Calculations on Heusler Cu₂MnIn with vdW-DF3-opt2 yield a net magnetic moment of 3.65 μB per formula unit.
Calculations on CuBTe2 [I-42d] with HSE06+D3 yield a net magnetic moment of 0.00 μB per formula unit.
With DFT (PBEsol), we obtain for LiSr2AlSi2 [Ibam] a net magnetic moment of 0.00 μB per formula unit.
Calculations on rhombohedral As₄Te₃Se₃ [R3m, rhombohedral] with r²SCAN+D4 yield a net magnetic moment of 0.00 μB per formula unit.